Computed values

DFT-LDA run on TiCo5S6 (P-31m) (remark: doubtful: it includes the strain energy of another functional's geometry) finished: TiS–CoS mixing energy (P63/mmc endmembers as reference) = 31.11 meV per atom